Simulation summary

| compound | symmetry | functional | remark | result |
|---|---|---|---|---|
| N2O2B3F11 | C2, monoclinic | r2SCAN+rVV10 | - | volume of the unit cell 450.0 Å³; number of atoms in the cell 36 |
| Sn2Y6SbSe3 | C2/m, monoclinic | r2SCAN+rVV10 | - | volume of the unit cell 645.8 Å³; number of atoms in the cell 24 |
| SnV7 | I4/mmm, tetragonal | r2SCAN | - | volume of the unit cell (16 atoms) 231.5 Å³ |
| Pt12NbMg3 | P4/mmm, tetragonal | r2SCAN | - | conventional cell volume 244.3 Å³; number of atoms in the cell 16 |
| Al2SrC2 | P-3m1, trigonal | r2SCAN+rVV10 | - | volume of the unit cell 70.15 Å³; number of formula units Z 1 |
| SnMnNa2O4 | P2/m, monoclinic | r2SCAN+U | - | volume of the conventional unit cell (8 atoms) 94.88 Å³ |
| AuK3C4N4 | R3c, rhombohedral | HSE06 | doubtful: the cell isn't fully relaxed | conventional cell volume (hexagonal axes) 1519 Å³; number of formula units Z 6 |
| titanium dioxide | P6_222, hexagonal | SevenNet-0 (machine-learned potential) | - | unit-cell volume (9 atoms) 181.2 Å³ |
| Pt2SSe3 | C2/m, monoclinic | optB88-vdW | doubtful: it relaxed to a cell whose proportions differ from the given one's by over 8% | volume of the unit cell 514.1 Å³; number of formula units Z 4; volume per atom 21.42 Å³ |
| NbPS | Immm, orthorhombic | PET-OMat-S (machine-learned potential) | - | unit cell volume 197.6 Å³; number of atoms in the cell 12 |
| barium hydride chloride | P4/nmm, tetragonal | MACE-MPA-0 (machine-learned potential) | - | unit cell volume (6 atoms) 141.9 Å³ |
| cesium hexafluorogermanate | P-3m1, trigonal | PBEsol | - | conventional cell volume (Z = 1) 160.8 Å³ |